crystal, space group, theory, result
Sr2LiNSe, P4/mmm, PBEsol+D3, volume of the unit cell 104.0 Å³; number of formula units Z 1
Ac3RuO9B, P6_3, r2SCAN meta-GGA, volume of the conventional unit cell (Z = 2) 412.4 Å³; volume per atom 14.73 Å³
copper gallium indium oxide (Cu2GaInO4), P-3m1, AM05, volume of the unit cell 100.1 Å³; number of formula units Z 1
silver gold telluride (Ag3AuTe2), P2_1, GGA-PBE, unit-cell volume (Z = 2) 293.0 Å³; volume per atom 24.42 Å³
cerium hafnium oxide (Ce2HfO6), P-3m1, GGA-PBEsol, volume of the conventional unit cell 110.9 Å³; number of atoms in the cell 9; volume per atom 12.32 Å³
Y3MnAl3Si2, P-62m, MS2, unit-cell volume (9 atoms) 171.5 Å³
Mn4Ni intermetallic, I4/m, GGA-PBEsol, unit cell volume (10 atoms) 103.1 Å³
corundum-type vanadium sesquioxide, R-3c, GGA-PBE, volume of the conventional unit cell (hexagonal axes) 293.1 Å³; number of formula units Z 6
strontium lead titanium oxide (Sr2PbTiO6), Amm2, DFT-LDA, cell volume (Z = 2) 271.6 Å³; volume per atom 13.58 Å³
NbSrCN, Pmmn, r2SCAN meta-GGA, volume of the unit cell (Z = 2) 128.2 Å³
GeTi2O6, C222, MACE-MPA-0+D3(BJ) (machine-learned potential), unit cell volume 340.8 Å³; number of formula units Z 2; volume per atom 18.93 Å³
In5P2As3, R3m, PET-MAD-S 1.6 (machine-learned potential), unit cell volume (hexagonal axes) 819.4 Å³; number of atoms in the cell 30
GeNbTe, P4/nmm, r²SCAN+rVV10, unit cell volume 131.4 Å³; number of formula units Z 2
Co3PdNi2 intermetallic, P-6m2, r2SCAN meta-GGA, volume of the conventional unit cell (Z = 1) 68.94 Å³; volume per atom 11.49 Å³
ZrSi4C3Ge2, P3m1, MACE-MPA-0 (machine-learned potential), unit cell volume 141.5 Å³; number of formula units Z 1; volume per atom 14.15 Å³
ZnPt4Ni2Pd2, Imm2, PET-OMat-S (machine-learned potential), unit-cell volume (Z = 2) 257.4 Å³
SnZnAg2STe3, Cm, GGA-PBEsol, cell volume V (16 atoms) 458.9 Å³
hafnium platinum phosphide (Hf2PtP), P2_1/m, r2SCAN meta-GGA, volume of the unit cell (Z = 2) 142.3 Å³
barium aluminum vanadium oxide (Ba2AlVO6), Pmm2, PET-OMat-S (machine-learned potential), unit cell volume (Z = 1) 127.5 Å³
Sr2YCu3O7, Pmmm, r2SCAN meta-GGA, cell volume V 161.5 Å³; number of formula units Z 1; volume per atom 12.42 Å³
zirconia (ZrO2), Pnma, MACE-MPA-0 (machine-learned potential), conventional cell volume 262.7 Å³; number of atoms in the cell 12
MgTiO3, Cmcm, SevenNet-0 (machine-learned potential), unit cell volume 197.6 Å³; number of atoms in the cell 20
manganese zinc cobalt selenide (MnZn2CoSe4), P-42m, HSE03, unit cell volume 194.7 Å³; number of atoms in the cell 8; volume per atom 24.33 Å³
Cu, Fm-3m, MS2, conventional cell volume 44.71 Å³; number of atoms in the cell 4
AuCu2Zn intermetallic, P4/mmm, PET-OMat-S (machine-learned potential), conventional cell volume 55.89 Å³; number of formula units Z 1
palladium lead sulfide (PdPbS4), C2/m, rVV10, cell volume V 262.5 Å³; number of atoms in the cell 12
PdRbCsBrCl5, Imm2, r2SCAN meta-GGA, unit cell volume 533.1 Å³; number of atoms in the cell 18
TlPuGe2Br8, P-1, r²SCAN+rVV10, volume of the conventional unit cell (12 atoms) 409.3 Å³
Be6Cd23GeSe30, P1, HSEsol, conventional cell volume (60 atoms) 1513 Å³; volume per atom 25.21 Å³
Zn4CdS3Se2, Cm, DFT-LDA, unit-cell volume (20 atoms) 418.0 Å³
Al2MgGeP4, I-4, r2SCAN meta-GGA, volume of the unit cell (16 atoms) 339.2 Å³; volume per atom 21.20 Å³
CaScIr intermetallic, P4/nmm, r2SCAN meta-GGA, unit-cell volume (6 atoms) 139.7 Å³